r²SCAN with HSE06 band edges gives a native La interstitial (La_{i}) in Ba4La3F17 [P1] a zero phonon line (hole capture at charge +2) of 6.01 eV, a relaxation energy (hole capture at charge +2) of 1.44 eV, a mean phonon energy (hole capture at charge +2) of 40 meV, a lower bound on the Huang Rhys factor (hole capture at charge +2) of 36.2 and an emission peak if radiative (hole capture at charge +2) of 4.58 eV.
HSE06 gives Cd on the Hf site (Cd_{Hf}) in a-Al25Hf12.5O62.5 (remark: this method missed its lab check; a learned potential made the glass) a standard deviation over sites of the vertical level above valence band (charge -1 to -2) of 0.38 eV.
PET-OMat-S (machine-learned potential) gives Lu2Ir3Ga [R-3m] a volume of 17.6 Å³/atom.
r²SCAN with HSE06 band edges predicts that TaNi2 deposited on Ga2AsSb(001) (remark: this method failed its lab check) has an electron barrier of 0.23 eV and a hole barrier of 0.18 eV.
r²SCAN+rVV10 gives TaNi2TeSe [Pnma] a field gradient Vzz (Ta) of -8.59 ×10²¹ V/m², a field gradient's asymmetry (Ta) of 0.40, a quadrupole coupling size (Ta) of 659 MHz, a highest NQR line (Ta) of 139 MHz, a field gradient Vzz (Te) of -9.31 ×10²¹ V/m² and a field gradient's asymmetry (Te) of 0.24.
r²SCAN shifted to the HSE06 gap gives VO2F [P1] an onset of direct absorption at 1 per μm of 3.23 eV, a computed onset above band gap of 0.22 eV, an onset of direct absorption at 10 per μm of 3.63 eV, a direct absorption at 589 nm of 0.00 per μm and an efficiency of an ideal solar cell 0.5 μm thick by direct absorption of 2.8 %.
r²SCAN gives La4C5Cl2 [C2/m] an elastic constant (C44) of 34.8 GPa, an elastic constant (C55) of 44.2 GPa, an elastic constant (C66) of 24.7 GPa, an elastic constant (C15) of -34.9 GPa, an elastic constant (C25) of 16.1 GPa and an elastic constant (C35) of -7.0 GPa.
r²SCAN gives Cs3Na2ZnF9 [P-3m1] a Curie temperature of 76 K, a mean field temperature of 135 K, a Curie Weiss temperature of 56 K and a magnon bandwidth of 481 meV.
HSE06 with spin–orbit coupling predicts that Zn2Sn2Sb3P [C2] has a undoped conductivity over relaxation time (300 K) of 2.3e-05 ×10¹⁸ per Ω m s, a undoped conductivity over relaxation time (600 K) of 0.015 ×10¹⁸ per Ω m s and a undoped conductivity over relaxation time (900 K) of 0.18 ×10¹⁸ per Ω m s.
r²SCAN gives a LiNiRhSb(113) slab [P4/nmm] (non-spin-polarized) a work function of 4.04 eV.
PBEsol predicts that Ba2SrPbTe2S2 [P2/m] has an energy of formation of -1.51 eV/atom.
HSE06 gives MnScAlS4 [Imma] an electronic permittivity of 5.99, a refractive index of 2.45, a birefringence of 0.057, a reflectance below the gap of 0.176 and an electronic polarisability of 20.8 Å³ per formula unit.